First-principles data

Compound & Symmetry & measured & Functional & Remark & Result \\
\hline
orthorhombic UNiGe & Pnma & - & r2SCAN & - & largest atomic magnetic moment 2.14 Bohr magnetons; saturation magnetization 0.00 T; abs(P(E$_{F}$)) 0.00 %; lowest energy among non-FM spin configurations, referenced to FM -45 meV per magnetic atom \\
cubic CuMn$_{2}$O$_{4}$ & P4$_{3}$32 & - & r2SCAN+U & - & largest atomic magnetic moment 4.20 Bohr magnetons; saturation magnetization 0.32 T; lowest energy among non-FM spin configurations, referenced to FM -11 meV per magnetic atom \\
orthorhombic Gd$_{2}$TiO$_{5}$ & - & - & r2SCAN+U & the magnetic order is undecided & largest atomic magnetic moment 6.87 Bohr magnetons; saturation magnetization 0.00 T; lowest energy among non-FM spin configurations, referenced to FM -3 meV per magnetic atom \\
hexagonal Y$_{5}$Pb$_{3}$ & P6$_{3}$/mcm & - & r2SCAN & the magnetic order is undecided & largest atomic magnetic moment 0.05 Bohr magnetons; saturation magnetization 0.02 T; abs(P(E$_{F}$)) 2 %; lowest energy among non-FM spin configurations, referenced to FM 0.0 meV per magnetic atom \\
orthorhombic TlBa$_{2}$FeO$_{5}$ & Cmc2$_{1}$ & - & r2SCAN+U & - & largest atomic magnetic moment 3.69 Bohr magnetons; saturation magnetization 0.00 T; lowest energy among non-FM spin configurations, referenced to FM -87 meV per magnetic atom \\
Cu2SnO5 & P1 & - & r2SCAN+rVV10 & - & largest atomic magnetic moment 0.58 Bohr magnetons; saturation magnetization 0.09 T; abs(P(E$_{F}$)) 32 % \\
orthorhombic LiTb$_{4}$Ni & Cmc2$_{1}$ & - & r2SCAN & 4f moments left out & largest atomic magnetic moment 0.10 Bohr magnetons; saturation magnetization 0.02 T; abs(P(E$_{F}$)) 7 %; lowest energy among non-FM spin configurations, referenced to FM 15 meV per magnetic atom \\
TbBiV2W2O12 & P21 & - & r2SCAN+U & 4f moments left out & largest atomic magnetic moment 1.48 Bohr magnetons; saturation magnetization 0.22 T; lowest energy among non-FM spin configurations, referenced to FM 1 meV per magnetic atom \\
orthorhombic Ra$_{2}$U$_{2}$O$_{7}$ & Imma & - & r2SCAN+U & - & largest atomic magnetic moment 0.91 Bohr magnetons; saturation magnetization 0.00 T; lowest energy among non-FM spin configurations, referenced to FM -3 meV per magnetic atom \\
trigonal MgMn$_{2}$Sb$_{2}$ & P$\bar{3}$m1 & - & r2SCAN & - & largest atomic magnetic moment 4.18 Bohr magnetons; saturation magnetization 0.00 T; lowest energy among non-FM spin configurations, referenced to FM -243 meV per magnetic atom \\
murchisite (Cr$_{5}$S$_{6}$) & - & ordered moment 2.75 μB (for Cr, 4.2 K, Cr IV site), saturation moment per atom 0.05 μB (ordered NiAs type, maximum value, in ferrimagnetic state above 158 K) & r2SCAN & - & largest atomic magnetic moment 3.41 Bohr magnetons; saturation magnetization 0.22 T; abs(P(E$_{F}$)) 13 %; lowest energy among non-FM spin configurations, referenced to FM -34 meV per magnetic atom \\
RuTaO5 & P2/m & - & r2SCAN+rVV10 & - & largest atomic magnetic moment 1.04 Bohr magnetons; saturation magnetization 0.00 T; lowest energy among non-FM spin configurations, referenced to FM -52 meV per magnetic atom \\